Calculations on CoSF (space group No. 10) with r2SCAN yield a bulk modulus of 96 GPa. With PBEsol, we obtain for MnCs₂F₅ (space group No. 123) (+0.5% biaxial strain in the (001) plane) (remark: not the ground state) a volume of 21.2 Å³/atom.